Crystal	Space group	Functional	Result
Ba2 P2 Zn1	Cmc21	r²SCAN+rVV10	hole mass (along a) 0.20 m_e; hole mass (along b) 0.91 m_e; hole mass (along c) 1.1 m_e
F1 Ra1 Se1	C2/m	r²SCAN+rVV10	hole mass (along b) 0.80 m_e; hole mass (at 7° from the normal to the bc plane) 14 m_e